Task: estimate the r²SCAN-L result for tetragonal BaCuZn₃ [No. 107].
Answer: average volume per atom 21 Å³/atom

Task: estimate the r²SCAN+rVV10 result for Nb2PtSe2S4 [C2/m].
Answer: formation energy per atom -0.9 eV atom⁻¹

Task: estimate the r²SCAN result for Li2Ag4InGa [P4/mmm].
Answer: principal EFG component Vzz at the Ga site 1.36 ×10²¹ V/m², Ga-site field-gradient asymmetry parameter 0.00, magnitude of e²qQ/h at the Ga site 5.62 MHz and highest zero-field quadrupole resonance frequency of the Ga nuclei 2.81 MHz

Task: estimate the r²SCAN shifted to the HSE06 gap result for orthorhombic Cs₄Mg₂PbSn [No. 38].
Answer: refractive index at 589 nm for light polarized along a 2.93, b-axis refractive index at 589 nm 2.30 and refractive index at 589 nm for light polarized along c 3.50